Compound; Symmetry; Theory; Result
MgNb2Si; Cm; r2SCAN; cell volume V (Z = 40) 2867 Å³
Sc₂FeGaC; P4/mmm, tetragonal; PBEsol; "unit cell volume 72.79 Å³; number of atoms in the cell 5"
Li₃TlI₄; Cmmm, orthorhombic; PET-MAD-S 1.6+D3(BJ) (machine-learned potential); "volume of the conventional unit cell 486.8 Å³; number of atoms in the cell 16; volume per atom 30.42 Å³"
Au₃Ga₂B; Pmm2, orthorhombic; PBEsol; unit cell volume (Z = 1) 95.50 Å³
Bi2Sn2S5; P-3m1; r2SCAN+rVV10; "unit-cell volume 227.9 Å³; number of atoms in the cell 9; volume per atom 25.32 Å³"
Pd3AuAl2; P21/m; r2SCAN; "cell volume 177.6 Å³; number of atoms in the cell 12"
ScFeGe; P6̄2m, hexagonal; r2SCAN; unit cell volume (Z = 3) 146.9 Å³
NiAs-type NiBi; P6₃/mmc, hexagonal; PBE; unit cell volume (4 atoms) 80.63 Å³